Computed values

cubic Pt4AlGa3Ge4 (platinum aluminum gallium germanide) in #215, +1% [001] uniaxial strain / CHGNet 0.3.0 (machine-learned potential) / lowest optical phonon at the zone centre (negative if imaginary): -63.42 cm⁻¹
HgCd3SeTe3 in P3m1 / PET-OMAD-S+D3(BJ) (machine-learned potential) / lowest optical phonon at the zone centre (negative if imaginary): 12.95 cm⁻¹
orthorhombic YSc2GaN4 (yttrium scandium gallium nitride) in #25, in the YIn2GaN4 lattice / GGA-PBEsol / lowest optical phonon at the zone centre (negative if imaginary): 117.1 cm⁻¹
B8 AlP / PET-OMat-S (machine-learned potential) / lowest optical phonon at the zone centre (negative if imaginary): 165.1 cm⁻¹